| compound | symmetry | case | functional | remark | ΔE_f [eV] |
|---|---|---|---|---|---|
| ordered Mg₀.₃₇₅Cd₀.₅Zn₀.₁₂₅O | Pmm2, orthorhombic | neutral vacant oxygen site (Va_O) (next to 1 Cd and 5 Mg), 32-atom simulation cell, with respect to the elemental phases | AM05 | doubtful: it includes the strain energy of another functional's geometry | 5.07 |
| Ba2HgAsBi | Cc | neutral H interstitial, 30-atom cell, from the pure elements | TM | doubtful: it includes the strain energy of another functional's geometry | 0.51 |
| FrTl₃I₄ | Cmmm, orthorhombic | neutral vacant thallium site (Va_Tl) (site 1 of 2), 32-atom simulation cell, with respect to the elemental phases | BEEF-vdW | doubtful: it includes the strain energy of another functional's geometry | 2.11 |
| NbPd₅Al | P4/mmm, tetragonal | neutral antisite palladium on the aluminum sublattice (Pd_Al), 28-atom simulation cell, with respect to the elemental phases | SevenNet-0 (machine-learned potential) | - | 2.86 |
| Na₂MgHfO₄ | P2/m, monoclinic | neutral vacant oxygen site (Va_O), oxygen-rich environment | r2SCAN meta-GGA | - | 7.08 |
| Mg₂CdZn₃S₆ | Cm, monoclinic | neutral vacant sulfur site (Va_S) (next to 1 Cd, 1 Mg and 2 Zn), 48-atom simulation cell, with respect to the elemental phases | r²SCAN+D4 | doubtful: it includes the strain energy of another functional's geometry | 3.82 |
| SiAsTe₃ | R3̄, rhombohedral | neutral vacant arsenic site (Va_As), arsenic-rich environment | r²SCAN+rVV10 | - | 0.89 |
| Ca2LaCu4Si4 | Immm | neutral Cu vacancy (4-fold site), 33-atom cell, from the pure elements | DFT-LDA | doubtful: it includes the strain energy of another functional's geometry | 1.29 |
| BaAu₂Ga₂ | I4/mmm, tetragonal | neutral vacant gallium site (Va_Ga), 25-atom simulation cell, with respect to the elemental phases | r²SCAN+SOC | doubtful: it includes the strain energy of another functional's geometry | 0.95 |
| HfSbSe₄ | C2/m, monoclinic | neutral vacant hafnium site (Va_Hf), 36-atom simulation cell, with respect to the elemental phases | rVV10 | - | 6.55 |
| Ti₃GaCN | P3̄m1, trigonal | neutral vacant titanium site (Va_Ti) (next to 6 N), 48-atom simulation cell, with respect to the elemental phases | SevenNet-0 (machine-learned potential) | - | 3.79 |
| CuIn₄MnSe₈ | R3m, rhombohedral | neutral indium interstitial (Inᵢ), 28-atom simulation cell, with respect to the elemental phases | DFT-LDA | doubtful: it includes the strain energy of another functional's geometry | -0.07 |
| Pd₅InAs | P4/mmm, tetragonal | neutral vacant palladium site (Va_Pd), 4i, frac. coords. 0 0.5 0.29, μ_Pd at the Pd-rich limit | r2SCAN meta-GGA | - | 1.25 |
| NbVP | P31m, trigonal | neutral vacant niobium site (Va_Nb), 27-atom simulation cell, with respect to the elemental phases | DFT-LDA | doubtful: it includes the strain energy of another functional's geometry | 3.29 |
| Ag₂CuSnTe₄ | I4̄2m, tetragonal | neutral antisite tin on the copper sublattice (Sn_Cu), 32-atom simulation cell, with respect to the elemental phases | BEEF-vdW | doubtful: it includes the strain energy of another functional's geometry | 0.53 |
| In₄Ga₂P₅As | Pm, monoclinic | neutral vacant phosphorus site (Va_P) (site 5 of 5), 24-atom simulation cell, with respect to the elemental phases | r2SCAN meta-GGA | - | 2.66 |
| RhBi₄ | C2/m, monoclinic | neutral vacant rhodium site (Va_Rh), supercell size: 30 atoms, chemical potential limit: Rh-rich | r²SCAN+rVV10 | doubtful: it includes the strain energy of another functional's geometry | 1.15 |
| triclinic perovskite bismuth nickel oxide | - | neutral vacant oxygen site (Va_O), 2i, frac. coords. 0.14 0.97 0.75, μ_O at the O-rich limit | r²SCAN+U | - | 1.29 |
| Ti₅Al₂N₃ | R3̄m, rhombohedral | neutral titanium interstitial (Tiᵢ), 40-atom simulation cell, with respect to the elemental phases | DFT (PBEsol) | - | 4.47 |
| Cu₈In₃Sn | P3m1, trigonal | neutral antisite indium on the copper sublattice (In_Cu) (site 1 of 4), 36-atom simulation cell, with respect to the elemental phases | SOGGA | doubtful: it includes the strain energy of another functional's geometry | 0.64 |
| 6H-perovskite Ba₃InRu₂O₉ | - | neutral vacant barium site (Va_Ba), Wyckoff position 4f (1/3, 2/3, 0.09), Ba-rich conditions | r2SCAN meta-GGA | - | 6.58 |
| Ba₃Nb₂TiO₉ | P3̄m1, trigonal | neutral fluorine in an interstitial position (Fᵢ), 30-atom simulation cell, with respect to the elemental phases | SevenNet-0 (machine-learned potential) | - | -1.44 |
| NpPd3 | Pm-3m | neutral Pd interstitial, 32-atom cell, Pd-rich | MACE-MPA-0 (machine-learned potential) | - | 1.30 |
| Hf2Ta3VC6 | P3m1 | neutral C vacancy (site 2 of 6), 48-atom cell, from the pure elements | HSE06 hybrid DFT | doubtful: it includes the strain energy of another functional's geometry | 1.20 |
| TiWSi | Pnma, orthorhombic | neutral vacant silicon site (Va_Si), 24-atom simulation cell, with respect to the elemental phases | r²SCAN-L | doubtful: it includes the strain energy of another functional's geometry | 3.37 |
| MgPtCu₄ | F4̄3m, cubic | neutral vacant platinum site (Va_Pt), 24-atom simulation cell, with respect to the elemental phases | PET-OMat-S (machine-learned potential) | - | 2.07 |
| Rb₂ThPbS₄ | P2/m, monoclinic | neutral vacant sulfur site (Va_S) (next to 2 Pb, 3 Rb and 1 Th), 32-atom simulation cell, with respect to the elemental phases | r2SCAN meta-GGA | - | 3.94 |
| ZnIn2SnAs4 | I-42m | neutral As vacancy, As-rich | r²SCAN+rVV10 | - | 2.33 |
| Rb₂Ti₆O₁₃ (rubidium hexatitanate) | C2/m, monoclinic | neutral vacant titanium site (Va_Ti) (site 1 of 3), 42-atom simulation cell, with respect to the elemental phases | SevenNet-l3i5 (machine-learned potential) | - | 12.20 |
| CdAlBiTe | R3m, rhombohedral | neutral vacant tellurium site (Va_Te), tellurium-rich environment | r²SCAN+rVV10 | - | 2.70 |
| LiIrCu | C2/m, monoclinic | neutral vacant copper site (Va_Cu), copper-rich environment | r2SCAN meta-GGA | - | 0.63 |
| FeIrO₄ | I4₁md, tetragonal | neutral vacant oxygen site (Va_O) (next to 1 Fe and 2 Ir), 24-atom simulation cell, with respect to the elemental phases | DFT (PBEsol) | - | 3.32 |